- Co5Ni4Ag3 (space group Cm): DFT-PBEsol cell volume (24 atoms) 289.1 Å³, volume per atom 12.04 Å³
- ZrSb (space group No. 194): DFT (r2SCAN) cell volume (8 atoms) 200.0 Å³
- NbPt (space group No. 51): DFT (r2SCAN) cell volume 65.04 Å³, number of atoms in the cell 4
- ZrTa (space group No. 166): DFT-PBEsol cell volume (hexagonal axes) 119.3 Å³, number of atoms in the cell 6
- Ca3W2N6 (space group I4/mmm): DFT-PBEsol cell volume 294.2 Å³, number of formula units Z 2
- Li3PmTm2Te6 (space group No. 12): r²SCAN+rVV10 cell volume (24 atoms) 679.4 Å³
- CaIr2O6 (space group No. 162): DFT-PBEsol (remark: doubtful) cell volume (9 atoms) 114.1 Å³, volume per atom 12.67 Å³
- SnHg3Se2Te2 (space group Fmm2): DFT (r2SCAN) cell volume 868.1 Å³, number of atoms in the cell 32, volume per atom 27.13 Å³
- Ga2InN3 (space group I4/mmm): DFT-PBE cell volume (Z = 2) 131.5 Å³
- In5P2As2Sb (space group No. 44): PET-OMAD-S+D3(BJ) (machine-learned potential) cell volume 545.5 Å³, number of formula units Z 2, volume per atom 27.28 Å³
- Ba2Mg2Al (space group C2/m): r²SCAN+SOC cell volume (10 atoms) 355.7 Å³
- LiPt3Zn2H (space group No. 123): DFT (r2SCAN) cell volume (7 atoms) 85.96 Å³
- NaTi4Ta14Re16Bi4 (space group No. 123): DFT (r2SCAN) cell volume 705.9 Å³, number of formula units Z 1
- Ag2InGaTe4 (space group C2): SevenNet-l3i5 (machine-learned potential) cell volume 534.8 Å³, number of formula units Z 2, volume per atom 33.43 Å³
- Sr4BiBr5 (space group No. 12): DFT-PBEsol cell volume 753.2 Å³, number of atoms in the cell 20, volume per atom 37.66 Å³
- Fe5O4S (space group No. 194): DFT (r2SCAN) cell volume (20 atoms) 213.6 Å³, volume per atom 10.68 Å³
- rock-salt VN (space group Fm-3m): r²SCAN+rVV10 cell volume (8 atoms) 70.88 Å³, volume per atom 8.860 Å³
- Sc2AlN3 (space group No. 164): DFT (LDA) cell volume 59.70 Å³, number of formula units Z 1
- SrMg2InZn (space group No. 107): DFT-PBEsol cell volume (Z = 2) 253.4 Å³, volume per atom 25.34 Å³
- CoNiSi4 (space group R-3m): SevenNet-0 (machine-learned potential) cell volume (hexagonal axes, 18 atoms) 236.0 Å³
- SrZrAs2O8 (space group No. 12): SevenNet-l3i5+D3(BJ) (machine-learned potential) cell volume (24 atoms) 364.8 Å³
- HfWO4 (space group No. 2): r²SCAN+U cell volume (12 atoms) 162.4 Å³
- Fe5CoAl3Si3 (space group No. 44): DFT-PBEsol cell volume 255.7 Å³, number of atoms in the cell 24
- Cu2AuNbSe4 (space group P-42m): DFT (r2SCAN) cell volume 194.0 Å³, number of atoms in the cell 8
- Na2CoP2O7 (space group P42/mnm): r²SCAN+U cell volume 616.3 Å³, number of formula units Z 4
- Fe2O3 (space group No. 167): BEEF-vdW (remark: doubtful: the run may have ended in a false, metastable or unconverged electronic or spin state) cell volume (hexagonal axes) 268.5 Å³, number of formula units Z 6, volume per atom 8.949 Å³
- GaAl3O6 (space group No. 146): DFT (r2SCAN) cell volume (hexagonal axes) 263.1 Å³, number of formula units Z 3
- Ti2MoN4 (space group No. 10): DFT (r2SCAN) cell volume (28 atoms) 279.7 Å³
- Nb3W2 (space group Fmmm): SG4 cell volume 333.8 Å³, number of atoms in the cell 20, volume per atom 16.69 Å³
- Bi3AsS6 (space group P21/m): HSE06+D3 cell volume 484.4 Å³, number of formula units Z 2
- ZnHTe (space group No. 156): DFT (r2SCAN) cell volume (Z = 2) 119.8 Å³
- Sc4Ti2C5 (space group C2/m): DFT (r2SCAN) cell volume (Z = 2) 291.5 Å³, volume per atom 13.25 Å³